[hybrid DFT (HSE06)] Hf5VRu4 in P4/mmm, (101) surface, 12.6 Å film (remark: not the ground state; doubtful): work function Φ = 3.73 eV
[DFT (r2SCAN)] cubic Mn₄AgSe₈ in F4̄3m, No. 216: plasma energy = 2.15 eV, rms Fermi velocity ⟨v_F²⟩^(1/2) = 3.11 ×10⁵ m/s, ρ0λ product = 35.9 ×10⁻¹⁶ Ω m², transport spin polarization Pt = 100 %
[DFT (r2SCAN)] tetragonal Co₂Fe₅ in I4/mmm, No. 139: mean atoms-in-molecules (AIM) basin volume for Fe = 11.5 Å^3, mean atoms-in-molecules (AIM) basin volume for Co = 11.6 Å^3
[DFT-PBEsol] Cs2CeCl6 in P-3m1, (0001) surface, 18.0 Å film: surface energy = 0.06 J m⁻²